r2SCAN run on lanthanum manganese iron germanide LaMnFeGe2 [No. 119] finished: cell volume V = 189.2 Å³, number of atoms in the cell = 10